Ba3SeS2 (P-3m1), holes
functional: HSE06 + SOC
peak thermoelectric power factor per relaxation time at 300 K: 14 ×10¹⁰ W/(m K² s)
peak thermoelectric power factor per relaxation time at 600 K: 32 ×10¹⁰ W/(m K² s)
peak thermoelectric power factor per relaxation time at 900 K: 43 ×10¹⁰ W/(m K² s)

pyrite-type zinc disulfide, electron transport
functional: r2SCAN + SOC
peak thermoelectric power factor per relaxation time at 300 K: 25 ×10¹⁰ W/(m K² s)
peak thermoelectric power factor per relaxation time at 600 K: 61 ×10¹⁰ W/(m K² s)
peak thermoelectric power factor per relaxation time at 900 K: 83 ×10¹⁰ W/(m K² s)